First-principles data

Fe2ZnS4 (Fd-3m, cubic) / MACE-MPA-0 (machine-learned potential) / unit cell volume (Z = 8) 904.2 Å³ / volume per atom 16.15 Å³